DFT results

r2SCAN+U+rVV10 gives tetragonal Fr2NiI5 (I4mm, tetragonal) a calculated band gap of 0.1 eV.
r2SCAN+U predicts that monoclinic K2Na2NpO4 (C2/m, monoclinic) has a calculated band gap of 0.9 eV.
r2SCAN gives rhombohedral IrPt3Sb8 (R-3, rhombohedral) a states at the Fermi level per eV per atom of its element (Ir 5d) of 0.22, a states at the Fermi level per eV per atom of its element (Pt 5d) of 0.053, a states at the Fermi level per eV per atom of its element (Sb 5s) of 0.016 and a states at the Fermi level per eV per atom of its element (Sb 5p) of 0.34.
PET-MAD-S 1.6 (machine-learned potential) predicts that hexagonal W2AlC (P63/mmc, hexagonal) (-2.25% biaxial strain in the (10-10) plane, other dimensions held) has a lowest optical phonon at the zone centre (negative if imaginary) of 61.35 cm⁻¹.
r2SCAN predicts that cubic TlIn2S4 (Fd-3m, cubic) has a density of 5.28 g/cm³, an energy above competing phases of 84 meV/atom, a cohesive energy of 3.27 eV/atom and a states at Fermi level of 0.29 per eV per atom.
r2SCAN gives rhombohedral CuZnF6 (R-3, rhombohedral) a plasma frequency of 1.93 eV, a rms Fermi velocity of 2.59 ×10⁵ m/s, a resistivity times mean free path of 36.9 ×10⁻¹⁶ Ω m², a lowest plasma frequency of 1.82 eV, a highest plasma frequency of 2.12 eV and a resistivity times mean free path along best axis of 32.1 ×10⁻¹⁶ Ω m².
r2SCAN+rVV10 gives Cu3TaTe3Se (R3m) a nearest neighbours (Ta–Se) of 2.44 Å, a nearest neighbours (Cu–Se) of 2.45 Å and a nearest neighbours (Cu–Te) of 2.58 Å.
HSE06 predicts that orthorhombic Ba2Sc2O5 (Pbam, orthorhombic) has a calculated band gap of 4.2 eV.
HSE06 predicts that trigonal SiC (P-3m1, trigonal) has a lowest optical phonon at the zone centre (negative if imaginary) of 166.7 cm⁻¹.
r2SCAN+rVV10 gives monoclinic CoVSe4 (Cm, monoclinic) a mean Bader basin volume (Co) of 10.1 Å³, a mean Bader basin volume (V) of 9.2 Å³ and a mean Bader basin volume (Se) of 24.1 Å³.
r2SCAN shifted to the HSE06 gap gives tetragonal Ca4Ti3O10 (I4/mmm, tetragonal) a refractive index at long wavelengths of 2.14, an electronic permittivity of 4.59, a refractive index at 589 nm of 2.21, a birefringence at long wavelengths of 0.029, a birefringence at 589 nm of 0.032 and a Abbe number of 22.
r2SCAN+D4 gives monoclinic Cs2Au2Zn2TeSe3 (Cm, monoclinic) (remark: doubtful) a mean electron effective mass of 0.34 electron masses.
MS-B86bl gives hexagonal Co3GaGe2 (P6/mmm, hexagonal) a net magnetic moment of 0.2 μB per atom.
r2SCAN gives orthorhombic YMg3Cu (Cmmm, orthorhombic) an interband ε2 (3 eV) of 7.1 and an interband ε2 (5 eV) of 4.0.
When unstrained ZnSnP2 (I-42d) is measured, the band gap is 1.66 eV (298 K, direct). HSEsol gives ZnSnP2 (P-4m2) (+2% biaxial strain in the (001) plane) a calculated smallest direct gap of 1.109 eV.
r2SCAN+rVV10 and r2SCAN predicts that rhombohedral Sb2Se2S (R3m, rhombohedral) has an electron Frohlich coupling of 0.561, an electron polaron binding of 12 meV, an electron polaron mass of 0.25 m_e, a hole Frohlich coupling of 0.900, a hole polaron binding of 20 meV and a hole polaron mass of 0.79 m_e.
r2SCAN shifted to the HSE06 gap predicts that orthorhombic BaSrPdF6 (Aea2, orthorhombic) has a refractive index at 589 nm (along a) of 1.55, a refractive index at 589 nm (along b) of 1.55 and a refractive index at 589 nm (along c) of 1.59.
r2SCAN+rVV10 with HSE06 band edges predicts that a film of YPt3(100) (Pm-3m) on RbSmSe2(10-11) (R-3m) (remark: this method failed a lab check: a barrier's change between two metals on one substrate; 4f levels left out) has an electron barrier of 1.15 eV and a hole barrier of 1.36 eV.
r2SCAN+rVV10 predicts that monoclinic Tl2PbThSe4 (P2/m, monoclinic) has a distance to the next valence band of 0.90 eV.
r2SCAN predicts that monoclinic Li2AgPaS4 (P2/m, monoclinic) has an electrons per atom (filled shells, Ag 4d) of 9.8, a band centre from the valence band top (filled shells, Ag 4d) of -3.47 eV, an electrons per atom (filled shells, Pa 6d) of 2.7, an electrons per atom (filled shells, Pa 5f) of 1.7, a band centre from the valence band top (filled shells, Pa 5f) of -2.14 eV and an electrons per atom (filled shells, S 3p) of 4.7.
PET-OMat-S (machine-learned potential) gives orthorhombic Ga2AlNP2 (Imm2, orthorhombic) (remark: without LO-TO splitting) a highest zone-center phonon frequency of 494 cm⁻¹.
r2SCAN gives monoclinic Mg8Au2Ga (C2/m, monoclinic) a field gradient Vzz (Ga) of -3.64 ×10²¹ V/m², a field gradient's asymmetry (Ga) of 0.52, a quadrupole coupling size (Ga) of 15.1 MHz and a highest NQR line (Ga) of 7.87 MHz.
PET-MAD-S 1.6 (machine-learned potential) gives In4AsPBi2 (I-4) (+1.5% biaxial strain in the (001) plane) a lowest optical phonon at the zone centre (negative if imaginary) of 36.62 cm⁻¹.
r2SCAN gives Ba4Pd3Ag (Pmm2) an elastic constant (C44) of 17.7 GPa, an elastic constant (C55) of 13.1 GPa and an elastic constant (C66) of 16.4 GPa.
HSE06 gives Ba3CaSb2 (Immm) a calculated band gap of 0.0 eV.
r2SCAN predicts that the (10-10) 4H-ZnS surface (outermost layer half a layer of Zn2S2, subsurface ZnS) has a tensile surface stress averaged over directions of -0.1 N/m.
r2SCAN gives monoclinic GaRuNbO6 (P21, monoclinic) a volume of 11 Å³ per atom.
r2SCAN gives tetragonal Hf2ZrFe3 (P4/mmm, tetragonal) a mean Bader basin volume (Hf) of 14.0 Å³, a mean Bader basin volume (Zr) of 14.0 Å³ and a mean Bader basin volume (Fe) of 17.2 Å³.
r2SCAN+rVV10 gives 2H-VTe2 a resistivity times mean free path along worst axis of 59.4 ×10⁻¹⁶ Ω m².
r2SCAN gives monoclinic AgAu3Br3I (Cm, monoclinic) a density of 6.643 g/cm³, a mean distance to the nearest neighbour of 2.487 Å, a lattice constant a of 8.658 Å, a lattice constant b of 8.923 Å, a lattice constant c of 6.947 Å and a β of the conventional cell of 97.07 °.
r2SCAN predicts that rhombohedral VCr3Si (R3m, rhombohedral) has a volume of 12 Å³ per atom.
r2SCAN+rVV10 gives orthorhombic Cs2LiGeBr5 (Cmc21, orthorhombic) a field gradient Vzz (Li) of 0.102 ×10²¹ V/m², a field gradient's asymmetry (Li) of 0.26, a quadrupole coupling size (Li) of 0.098 MHz, a highest NQR line (Li) of 0.050 MHz, a field gradient Vzz (Ge) of -6.16 ×10²¹ V/m² and a field gradient's asymmetry (Ge) of 0.23.